Computed values

When SnGa₆In₈ (R3̄, No. 148) is calculated with r²SCAN, the volume per atom is 23.9 A^3/atom. We ran r²SCAN+rVV10 on α-PbO (P4/nmm) and found that its nearest-neighbour bond length d(Pb–O) is 2.32 Å. We ran r²SCAN+D3(BJ) on a sheet of HfTiTe4 (P2/m) (3 layers) and found that its DOS within ~0.2 eV of E_F is 0.273 states/eV per atom. When an isolated sheet of Au₂BrI (P4₂cm, No. 101) (4 layers) is calculated with PET-OMat-S+D3(BJ) (machine-learned potential), the cleavage energy is 0.34 J m⁻². When HfGeSe3 (Pnma) is calculated with r²SCAN+rVV10, the splitting of the top two valence bands is 0.00 eV. When n-type carriers in PdFeHf₂Sb₂ (I4̄2d, No. 122) is calculated with HSE06 + SOC, the peak relaxation-time-normalized power factor at 300 K with S at least 100 μV K⁻¹ in absolute value is 6.6 ×10¹⁰ W/(m K² s). We ran r²SCAN on Zr incorporated on the La sublattice in La₂LiO₃H (Immm, No. 71) (10% Zr) and found that its calculated max. energy gap near E_F is 2.181 eV and its calculated energy separation between the highest filled and lowest empty states is 0.000 eV. When Zn₅Pt₆Sc (Cmmm, No. 65) is calculated with r²SCAN, the plasma frequency is 5.61 eV, the root mean square (RMS) electron velocity on the Fermi surface is 8.46 ×10⁵ m/s, the ρλ is 14.1 ×10⁻¹⁶ Ω m², the lowest free-carrier plasma energy is 4.50 eV, the maximum plasma frequency is 6.99 eV and the best-axis ρλ is 9.26 ×10⁻¹⁶ Ω m². When Ir₃Mg₃Si₈ (F4̄3m, No. 216) is calculated with r²SCAN, the shear modulus G is 60.8 GPa, the E is 159 GPa, the Poisson ratio is 0.31, the density is 6.39 g/cm³, the bulk modulus of elasticity is 139 GPa and the universal anisotropic index is 0.12. We ran r²SCAN on La₄ON₂ (I4/mmm, No. 139) (spin-orbit: if heavy) and found that its phonon-limited resistivity at 300 K along the most conductive direction (r2SCAN, with any spin-orbit correction) is 35.14 micro-ohm cm, its resistivity along the most resistive direction divided by that along the least resistive (r²SCAN, any spin-orbit correction included) is 1.39, its phonon-limited resistivity at 77 K from the Ziman formula (r2SCAN, including any spin-orbit correction) is 5.18 micro-ohm cm, its (1/ρ)(dρ/dT) of the phonon-limited resistivity at 300 K in r2SCAN with any SOC correction is 0.379 % per K, its Drude relaxation time at 300 K (r2SCAN, with any spin-orbit correction) is 6.4 fs and its unscreened plasma frequency (r2SCAN, spin-orbit corrected where applicable) is 4.44 eV. When Zn₂TlF₅ (Cmcm, No. 63) is calculated with r²SCAN, the E_above_hull is 70 meV atom⁻¹, the cohesive energy (E_coh) is 3.55 eV/atom, the density is 6.35 g/cm³ and the DFT+SOC formation energy is -2.345 eV/atom. When ZnSrSbF (P4/nmm, No. 129) (at 300 K) is calculated with r²SCAN (remark: These force constants put the top of the spectrum at 290 cm⁻¹, where frozen waves give 316, so the fit is doubtful), the phonon frequency below which 50% of the heat is carried for a grain size of 100 nm is 52 cm-1 and the phonon frequency below which 90% of the heat is carried for a grain size of 100 nm is 136 cm-1. We ran PBEsol+U+SOC on AmCl₂ (P2₁/c, No. 14) and found that its calculated bandgap energy is 1.63 eV. We ran r²SCAN on paralstonite barium calcium carbonate and found that its ε_∞ is 2.69, its ε_ion is 4.89, its refractive index (RI) is 1.64, its optical birefringence is 0.147, its sub-gap reflectivity R is 0.059 and its α_el is 11.5 Å³ per formula unit. In experiments on it, the refractive index is 1.672 (paralstonite, at 589 nm, in the basal plane). We ran r²SCAN on CrBaF₆ (R3̄m, No. 166) (at 12 GPa) (remark: doubtful: the run may have ended in a false, metastable or unconverged electronic or spin state) and found that its wavenumber of the lowest-lying optical phonon at the Brillouin zone centre (negative if imaginary) is -682.1 cm-1. We ran r²SCAN+U on MgFeGe2O6 (C2/c) and found that its density is 4.79 g/cm³ and its formation energy with respect to competing phases is 9 meV atom⁻¹. We ran r²SCAN on the Mössbauer signal from 193Ir nuclei in Ga₄Ir₂ZrSc (Amm2, No. 38) and found that its site-averaged isomer shift δ_IS (rel. to Ir metal) is 0.46 mm/s. We ran HSE06 on BaZnSbF7 (P21/c) and found that its calculated smallest valence-to-conduction band separation at the same k-point is 5.94 eV, its calculated E_g (with SOC) is 5.85 eV and its calculated min. direct gap (incl. SOC) is 5.88 eV. When Sr4Rh2TiO9 (P321) is calculated with HSE06, the calculated smallest valence-to-conduction band separation at the same k-point is 3.82 eV and the calculated E_g (with SOC) is 3.83 eV. We ran r²SCAN on Ni₉HfSi₂ (P4/mmm, No. 123) and found that its volume per atom is 11.1 A^3/atom. When TiMnS4 (C2/m) is calculated with HSE06, the magnetization M is 0.50 μ_B/atom. We ran MACE-MPA-0 (machine-learned potential) on Br incorporated on the S sublattice in TiS (titanium monosulfide) (P6̄m2, No. 187) (1 in 18) and found that its substitution energy is 2.22 eV. When Fe₂CoNiSr₄O₁₂ (Cm, No. 8) is calculated with r²SCAN+U, the volume per atom is 11.3 A^3/atom. When CuIrTiSc (F4̄3m, No. 216) is calculated with r²SCAN, the DOS at E_F is 0.89 per eV per atom. We ran HSE06 + SOC on the AlAsP (P content 62.5%)/AlAsP (P content 50%) heterojunction, pseudomorphic on AlAs₀.₃₇₅P₀.₆₂₅(110) and found that its conduction-band edge of AlAs₀.₅P₀.₅ above that of AlAs₀.₃₇₅P₀.₆₂₅ is 0.0166 eV, its valence-band edge of AlAs₀.₃₇₅P₀.₆₂₅ above that of AlAs₀.₅P₀.₅ is -0.0789 eV, its calculated energy gap of AlAs₀.₃₇₅P₀.₆₂₅ is 2.08 eV and its calculated energy gap of AlAs₀.₅P₀.₅ is 2.02 eV. When In₃Hg₂CdSb₃Se₃ (Cm, No. 8) (on the lattice of CdHg2In3Sb3S3) is calculated with HSE06, the calculated minimum direct band gap is 0.224 eV. We ran r²SCAN+rVV10 on Cs3Ca2USe6 (C2/m) and found that its E_above_hull is 0.0 meV atom⁻¹, its cohesive energy (E_coh) is 4.22 eV/atom, its density is 5.05 g/cm³ and its DFT+SOC formation energy is -1.810 eV/atom. When n-type carriers in RbGeIO₆ (P312, No. 149) is calculated with r²SCAN + SOC, the Seebeck coefficient at 600 K and a carrier concentration of 1e+18 cm⁻³ is -538 μV/K, the Seebeck coefficient at 600 K and a carrier concentration of 1e+19 cm⁻³ is -341 μV/K, the Seebeck coefficient at 600 K and a carrier concentration of 1e+20 cm⁻³ is -161 μV/K and the Seebeck coefficient at 600 K and a carrier concentration of 1e+21 cm⁻³ is -47 μV/K. When LiAgPb2I6 (R3) (at 8 GPa) is calculated with PBEsol, the low-frequency dielectric constant is 14.8. We ran r²SCAN on PtY₂ (Pnma, No. 62) and found that its σ_abs/V for a small spherical nanoparticle in water at λ = 400–700 nm is 22 μm²/μm³ and its σ_abs/V for a small spherical nanoparticle in water at λ = 700–1350 nm is 7.2 μm²/μm³. When the CuPd (110)/SnO₂ (101) (rutile structure) interface is calculated with r²SCAN+rVV10 (remark: this method failed a lab check: a work of adhesion's change between two substrates), the work of separation (WoS) is 1.81 J m⁻², the work of adhesion (lesser of the work of separation and twice the metal surface energy) is 1.81 J m⁻² and the Young–Dupré contact angle is 94 °. When BaSr2Al6 (P6/mmm) is calculated with r²SCAN, the bulk modulus B is 41 GPa.